Simulation summary

Compound & Space group & Method & Mean bond length at the Se site for 2-fold coordination [Å] & Mean bond length at the S site for 2-fold coordination [Å] \\
\hline
BeGeNa₂S₂Se₂ & C2 & r2SCAN & 2.302 & 2.173 \\